Simulation summary

Task: estimate the r2SCAN result for CoLa2Pd (space group Amm2).
Answer: magnetic moment 0.00 μB per formula unit

Q: What does HSE06 give for C3CrSiTa (space group P3m1) (remark: another spin order may be lower)?
A: The total magnetic moment per formula unit is 2.76 μB.

Q: What does TASK give for Ag2Cr2MnS6 (space group C2/m) (remark: other calculations of this phase find no net moment)?
A: The net moment per formula unit is 9.00 μB.

Task: estimate the r2SCAN+rVV10 result for CTeTi3 (space group C2/m).
Answer: net magnetic moment 0.00 μB per formula unit

Task: estimate the r2SCAN result for Hf4AlC2N (space group P63/mmc).
Answer: total spin moment 0.00 μB/formula unit

Task: estimate the r2SCAN result for FeRh4SnZn2 (space group P4/mmm).
Answer: total spin moment per formula unit 4.57 μB

Q: What does r2SCAN give for Cs2O3Pb2 (space group I2_13)?
A: The net moment is 0.00 μB/formula unit.

Task: estimate the BEEF-vdW result for Br4CuNa2 (space group Cmmm) (remark: another spin order may be lower).
Answer: total spin moment 1.00 μB per formula unit